Computed values

crystal & space group & system & method & remark & result \\
\hline
V₄CN & No. 164 & - & PBEsol & - & lowest optical phonon at the zone centre (negative if imaginary) 102.4 cm⁻¹; resistivity from phonons at 300 K (in the basal plane) 19.57 μΩ cm; resistivity from phonons at 300 K (along c) 17.41 μΩ cm; electron-phonon coupling constant λ 0.313; electrons' mean free path at 300 K 6.460 nm \\
LaSCl & F-43m & (111) surface & r²SCAN+rVV10 & may be polar & surface energy 0.65 J/m2 \\
Mg₃Pd₅ & No. 65 & - & r2SCAN & - & plasma frequency 5.55 eV; rms Fermi velocity 8.05 ×10⁵ m/s; resistivity times mean free path 13.4 ×10⁻¹⁶ Ω m²; lowest plasma frequency 5.06 eV; highest plasma frequency 5.98 eV; resistivity times mean free path along best axis 11.4 ×10⁻¹⁶ Ω m² \\
Rb₃DySc₂Te₆ & No. 12 & - & r²SCAN+rVV10 & - & electron mass (along b) 0.54 m_e; electron mass (at 2° from a) 0.55 m_e; electron mass (at 2° from the normal to the ab plane) 1.0 m_e \\